With DFT-r2SCAN, we obtain for AuGaLa6 [I4/mmm] an energy above hull of 71 meV/atom, a cohesive energy of 4.09 eV/atom, a states at Fermi level of 0.97 per eV per atom, an unenhanced Sommerfeld coefficient of 18.24 mJ/(mol K²), a density of 7.38 g/cm³ and a formation energy with spin-orbit coupling of -0.356 eV/atom. With DFT-r2SCAN, we obtain for BiPSc2 [P63/mmc] an energy above hull of 31 meV/atom, a cohesive energy of 4.67 eV/atom, a states at Fermi level of 0.44 per eV per atom, an unenhanced Sommerfeld coefficient of 4.16 mJ/(mol K²), a density of 6.05 g/cm³ and a formation energy with spin-orbit coupling of -1.235 eV/atom. Calculations on Ag4AuPd7 [P-1] with DFT-r2SCAN yield an energy above hull of 16 meV/atom, a cohesive energy of 3.69 eV/atom, a states at Fermi level of 0.65 per eV per atom, an unenhanced Sommerfeld coefficient of 18.5 mJ/(mol K²), a density of 11.97 g/cm³ and a formation energy with spin-orbit coupling of -0.060 eV/atom. With DFT-r2SCAN, we obtain for MoSi2-type Zr2Pd [I4/mmm] an energy above hull of 0.0 meV/atom, a cohesive energy of 5.65 eV/atom, a states at Fermi level of 0.61 per eV per atom, an unenhanced Sommerfeld coefficient of 4.32 mJ/(mol K²) and a density of 7.99 g/cm³. As measured, Zr2Pd (amorphous) has a density of 7.84 g/cm³ (melt-spun metallic glass, nominal composition).